With r2SCAN + SOC, we obtain for p-type carriers in Li4Ca3Si2N6 (C2/m, No. 12) an absolute Seebeck coefficient S(T = 600 K) at doping level N = 1e+18 cm⁻³ of 674 μV K⁻¹, an absolute Seebeck coefficient S(T = 600 K) at doping level N = 1e+19 cm⁻³ of 475 μV K⁻¹, an absolute Seebeck coefficient S(T = 600 K) at doping level N = 1e+20 cm⁻³ of 279 μV K⁻¹ and an absolute Seebeck coefficient S(T = 600 K) at doping level N = 1e+21 cm⁻³ of 100 μV K⁻¹.

With HSE06 + SOC, we obtain for p-type carriers in MgCd4Te5 (R3m, No. 160) an absolute Seebeck coefficient S(T = 600 K) at doping level N = 1e+18 cm⁻³ of 538 μV K⁻¹, an absolute Seebeck coefficient S(T = 600 K) at doping level N = 1e+19 cm⁻³ of 342 μV K⁻¹, an absolute Seebeck coefficient S(T = 600 K) at doping level N = 1e+20 cm⁻³ of 163 μV K⁻¹ and an absolute Seebeck coefficient S(T = 600 K) at doping level N = 1e+21 cm⁻³ of 60 μV K⁻¹.

Calculations on holes in Ba5B4O10F2 (C2/c) with r2SCAN + SOC (remark: The holes are so heavy that they may hop rather than move in bands, which the calculation assumes) yield an absolute Seebeck coefficient S(T = 600 K) at doping level N = 1e+18 cm⁻³ of 740 μV K⁻¹, an absolute Seebeck coefficient S(T = 600 K) at doping level N = 1e+19 cm⁻³ of 542 μV K⁻¹, an absolute Seebeck coefficient S(T = 600 K) at doping level N = 1e+20 cm⁻³ of 343 μV K⁻¹ and an absolute Seebeck coefficient S(T = 600 K) at doping level N = 1e+21 cm⁻³ of 144 μV K⁻¹.

With HSE06 + SOC, we obtain for negative charge carriers (e⁻) in NASICON-type AgSn2(PO4)3 an absolute Seebeck coefficient S(T = 600 K) at doping level N = 1e+18 cm⁻³ of -470 μV K⁻¹, an absolute Seebeck coefficient S(T = 600 K) at doping level N = 1e+19 cm⁻³ of -275 μV K⁻¹ and an absolute Seebeck coefficient S(T = 600 K) at doping level N = 1e+20 cm⁻³ of -107 μV K⁻¹.

Calculations on p-type carriers in cubic perovskite CsYbF3 with r2SCAN + SOC (remark: The undoped crystal's own electrons and holes change the coefficient by 10 μV/K or more up to 10²¹ per cm³ at 300 K, up to 10²¹ at 600 K and up to 10²¹ at 900 K, and the second set's often at heavier doping and lower temperature too. Those values, of which some even have their sign reversed, hang on the gap, and on giving electrons and holes the same relaxation time. r2SCAN can close a real gap. HSE06 gives these bands a gap of 1.18 eV; The holes are so heavy that they may hop rather than move in bands, which the calculation assumes) yield an absolute Seebeck coefficient S(T = 600 K) at doping level N = 1e+18 cm⁻³ of -35 μV K⁻¹, an absolute Seebeck coefficient S(T = 600 K) at doping level N = 1e+19 cm⁻³ of -35 μV K⁻¹, an absolute Seebeck coefficient S(T = 600 K) at doping level N = 1e+20 cm⁻³ of -36 μV K⁻¹ and an absolute Seebeck coefficient S(T = 600 K) at doping level N = 1e+21 cm⁻³ of -41 μV K⁻¹.

Calculations on holes in Rb2(H3PO4)(SeO4) (Pc) with HSE06 + SOC (remark: The holes are so heavy that they may hop rather than move in bands, which the calculation assumes) yield an absolute Seebeck coefficient S(T = 600 K) at doping level N = 1e+18 cm⁻³ of 792 μV K⁻¹, an absolute Seebeck coefficient S(T = 600 K) at doping level N = 1e+19 cm⁻³ of 593 μV K⁻¹, an absolute Seebeck coefficient S(T = 600 K) at doping level N = 1e+20 cm⁻³ of 395 μV K⁻¹ and an absolute Seebeck coefficient S(T = 600 K) at doping level N = 1e+21 cm⁻³ of 195 μV K⁻¹.

With r2SCAN + SOC, we obtain for holes in Ba2Pd(PO4)2 (C2/m) (remark: The holes are so heavy that they may hop rather than move in bands, which the calculation assumes) an absolute Seebeck coefficient S(T = 600 K) at doping level N = 1e+18 cm⁻³ of 782 μV K⁻¹, an absolute Seebeck coefficient S(T = 600 K) at doping level N = 1e+19 cm⁻³ of 583 μV K⁻¹, an absolute Seebeck coefficient S(T = 600 K) at doping level N = 1e+20 cm⁻³ of 384 μV K⁻¹ and an absolute Seebeck coefficient S(T = 600 K) at doping level N = 1e+21 cm⁻³ of 179 μV K⁻¹.

With r2SCAN + SOC, we obtain for negative charge carriers (e⁻) in BaBe2Si2O7 (Pmn21, No. 31) an absolute Seebeck coefficient S(T = 600 K) at doping level N = 1e+18 cm⁻³ of -482 μV K⁻¹, an absolute Seebeck coefficient S(T = 600 K) at doping level N = 1e+19 cm⁻³ of -287 μV K⁻¹ and an absolute Seebeck coefficient S(T = 600 K) at doping level N = 1e+20 cm⁻³ of -117 μV K⁻¹.